With HSE06, we obtain for the silicon–sulfur complex (Si<sub>In</sub>–S<sub>As</sub>) in CuAu-type In<sub>0.5</sub>Ga<sub>0.5</sub>As (atomically ordered alloy) (remark: shallow levels aren't counted) an equilibrium charge state over the whole gap of 2 e.
Calculations on In on Ga's site next to Si on Ga's site in β-Ga2O3 [C2/m] with HSE06 (remark: shallow levels aren't counted) yield an equilibrium charge state over the whole gap of 1 e.
With HSE06, we obtain for the tin–tin complex (Sn<sub>Ga</sub>–Sn<sub>Ga</sub>) in GaAs (remark: shallow levels aren't counted) an equilibrium charge state over the whole gap of 2 e.